| Formula | Symmetry | Theory | Bulk modulus [GPa] |
|---|---|---|---|
| BeVO2 | P3m1 | r2SCAN+U | 171 |